r²SCAN predicts that orthorhombic CdSrGeS<sub>4</sub> in #40 has a unit cell volume (28 atoms) of 695.2 Å³.
GGA-PBEsol gives HfWSiGe in P21/m a unit cell volume of 128.2 Å³ and a number of formula units Z of 2.
r²SCAN gives hexagonal CuLaO<sub>2</sub> in #194 a unit-cell volume of 144.7 Å³ and a number of atoms in the cell of 8.
r²SCAN predicts that monoclinic In<sub>7</sub>Pt<sub>4</sub>Ca<sub>3</sub> in #12 has a unit cell volume (Z = 2) of 627.5 Å³ and a volume per atom of 22.41 Å³.
GGA-PBEsol gives monoclinic SnZnLi<sub>2</sub>Se<sub>4</sub> in #7 a unit-cell volume of 390.2 Å³, a number of formula units Z of 2 and a volume per atom of 24.39 Å³.
HSE predicts that CsSc3Ta2W2O16 in P2/c has a unit cell volume of 620.6 Å³, a number of formula units Z of 2 and a volume per atom of 12.93 Å³.
r²SCAN+U predicts that triclinic Mn<sub>7</sub>O<sub>12</sub> in #2 has a volume of the unit cell of 207.1 Å³, a number of atoms in the cell of 19 and a volume per atom of 10.90 Å³.
optB88-vdW predicts that A15 Nb3Ge in Pm-3n has a cell volume V of 137.3 Å³ and a number of formula units Z of 2.
SCAN+rVV10 predicts that monoclinic InAcLi<sub>2</sub>Se<sub>3</sub>S in #8 has a cell volume V (16 atoms) of 384.9 Å³ and a volume per atom of 24.06 Å³.
r²SCAN predicts that rhombohedral AlZnAsSe in #160 has a cell volume (hexagonal axes) of 273.5 Å³ and a number of formula units Z of 3.
r²SCAN gives hexagonal Mo<sub>3</sub>Fe<sub>2</sub>N<sub>6</sub> in #182 a unit cell volume of 224.2 Å³, a number of atoms in the cell of 22 and a volume per atom of 10.19 Å³.
r²SCAN gives tetragonal Cu<sub>4</sub>CaP<sub>2</sub> in #136 a volume of the conventional unit cell of 198.4 Å³ and a number of atoms in the cell of 14.